First-principles data

Q: What does r2SCAN shifted to the HSE06 gap give for In2SiF6 [P63mc]?
A: The long-wavelength refractive index is 1.75, the ion-clamped dielectric constant is 3.07, the refractive index at 589 nm is 1.80, the static electronic birefringence is 0.013, the birefringence value (Δn) at λ = 589 nm is 0.014 and the Abbe no. is 20.